DFT results

Ba₃O₂Cl (P3̄m1) was studied in r²SCAN with the coupling to phonons, where its linear specific heat coefficient at the r2SCAN level equals 6.25 mJ/(mol K²).
Within r²SCAN with the coupling to phonons, Nb2B2C (P-3m1) is found to have a linear specific heat coefficient at the r2SCAN level of 5.60 mJ/(mol K²).